Computed values

At the DFT-HSE06 level, PtHf3 [Cmcm] (on the lattice of Hf3Co) shows a theoretical band gap of 0.00 eV.